DFT results

Formula; Symmetry; Case; Method; Remark; Result; experimental value
ZnAuPt6; P4/mmm; -; r²SCAN; -; density of states at the Fermi level 0.83 per eV per atom; -
NiTi2B3; Pmmm; -; r²SCAN; -; "formation energy with respect to competing phases 26 meV per atom; E_coh per atom 6.35 eV per atom; electronic density of states at the Fermi level N(E_F) 0.31 per eV per atom"; -
Sn4AgPt3Y2; P-4m2; -; r²SCAN; -; "d_NN(Pt–Sn) 2.57 Å; d_NN(Ag–Sn) 2.69 Å; d_NN(Y–Sn) 3.34 Å"; -
plutonium selenide (PuSe); R-3m; -; r²SCAN; metallic, and in good metals electrons carry most of the heat; "ratio of bulk modulus to shear modulus 1.45; longitudinal sound velocity v_L 3.41 km/s; shear wave velocity 2.04 km/s; average acoustic velocity 2.26 km/s; Debye temperature T_D 228 K; amorphous limit of the lattice thermal conductivity 0.48 W/mK"; -
Eu6UO12; R-3; -; r²SCAN; -; total magnetic moment per atom 1.89 Bohr magnetons per atom; -
Au2ScBaSb2; P-3m1; -; r²SCAN+rVV10; -; density of states at the Fermi level 0.55 per eV per atom; -
Bi2Ti4O11; C2/c; O vacancy, site 8f at 0.18 0.26 0.72; HSE; further charges may be stable; "charge-state transition level (2+/0) referenced to the VBM 2.76 eV; charge-state transition level (2+/0) under the CBM 0.84 eV"; -
YC2/GaN(000-1) metal-semiconductor junction; -; -; r²SCAN; -; specific interface energy γ_i 0.91 J/m^2; -
vanadium monohydride (VH); Cccm; -; GGA-PBEsol; -; ΔH_f -0.27 eV per atom; -
Eu2TiO5; Pnma; -; r²SCAN; -; "absolute difference between majority- and minority-spin VBM energies 0.89 eV; absolute difference between majority- and minority-spin CBM energies 2.73 eV"; -
rubidium tantalate (RbTaO3); R-3; -; MACE-MPA-0 (machine-learned potential); -; lowest optical-branch frequency at the BZ center (negative for an imaginary mode) 71.31 1/cm; -
SnZn2SiN4; Pc; -; r²SCAN; -; "G 92 GPa; E-modulus 236 GPa"; -
Rh4RuCr; C2/m; -; r²SCAN; -; V/N 13.6 A^3/atom; -
rocksalt common salt; -; -; BEEF-vdW, with its ensemble's spread; -; ΔH_f -1.98 eV per atom; formation enthalpy = -411.15 kJ/mol (halite, 298 K)
PtRhMnMg; F-43m; -; r²SCAN+rVV10; -; "density of electronic states g(E) within roughly 0.2 eV on either side of the Fermi level 0.343 states/eV per atom; Fermi-surface average of v_F 6.282 10⁵ m/s; spin polarization near the Fermi level 5.50 %; highest spin moment of any atom 4.026 μB"; -
C8H15FN6O4S; P-1; -; r²SCAN+rVV10 shifted to the HSE06 gap; -; "static refractive index n(0) 1.67; ε_inf 2.80; refractive index at a wavelength of 589 nm 1.70; birefringence in the long-wavelength limit 0.336; optical birefringence at 589 nm 0.371; Abbe number 31"; -
InGa3Al4Sb8; R3m; -; GGA-PBEsol; -; ΔH_f -0.10 eV per atom; -
(BIBr2)(BI3); Pm; -; r²SCAN+rVV10; -; "mean net atomic charge of B from Bader analysis 0.94 e; mean net atomic charge of I from Bader analysis -0.18 e; mean net atomic charge of Br from Bader analysis -0.59 e"; -
NaLi3BaB6O12; R-3; -; r²SCAN; -; bulk modulus K 67 GPa; -
Ir2TaYSb2; Pmn21; -; mBEEF; -; hole effective mass m_h* harmonically averaged over directions 0.715 m₀; -
LiSbS2; Pnma; -; r²SCAN+D3(BJ); -; V/N 21.7 A^3/atom; -
tin niobate (SnNb2O6); C2/c; vacancy on the Sn sublattice (V_Sn); r²SCAN with HSE06 band edges; -; "N_unpaired (q = 0) 0.00; N_unpaired (q = -1) 1; N_unpaired (q = -2) 0.00"; -
potassium trithiotellurite (K2TeS3); P21/c; -; r²SCAN+rVV10; -; elastic stiffness constant C46 -1.8 GPa; -
U2H2IBr3; P3m1; -; r²SCAN+rVV10; -; V/N 25.1 A^3/atom; -
Ge0.51Ti0.49Ox glass; -; -; r²SCAN+rVV10; a learned potential made the glass; density 3.84 g/cm^3; -
NpAcTl2Se4; P2/m; -; r²SCAN+rVV10; -; maximum sphere-projected spin moment 3.73 μB; -
PbZr0.5Sn0.5O3–CaHfO3 heterointerface on a (001) PrScO3 substrate; -; -; a dielectric-dependent hybrid + SOC; -; "valence-band edge of PbZr0.5Sn0.5O3 above that of CaHfO3 0.942 eV; theoretical energy gap of PbZr0.5Sn0.5O3 3.173 eV; theoretical energy gap of CaHfO3 6.637 eV"; -
cubic VIr3(111) on SnSe(100) [Pnma]; -; -; r²SCAN+rVV10; this method failed a lab check: work of separation; work per unit area to separate the interface into two free surfaces 1.70 J/m^2; -
MoFe4Pt5; P4/mmm; -; r²SCAN; -; maximum sphere-projected spin moment 3.29 μB; -
TaRb2Br4F2; C2/m; -; r²SCAN+rVV10; -; ΔH_f -2.14 eV per atom; -
rhombohedral Ba3V2O8(01-12) on cubic GaAs(110); -; -; r²SCAN+rVV10; -; "work per unit area to separate the interface into two free surfaces 0.836 J/m^2; minimum atom–atom distance between film and substrate 2.02 Å; interface dipole -2.07 eV"; -
orthorhombic strontium metaplumbate; Pnma; mobile electrons; HSE06 + SOC; -; "largest ratio of power factor to scattering time at 300 K 2.8 ×10¹⁰ W/(m K² s); largest ratio of power factor to scattering time at 600 K 7.9 ×10¹⁰ W/(m K² s); largest ratio of power factor to scattering time at 900 K 15 ×10¹⁰ W/(m K² s)"; -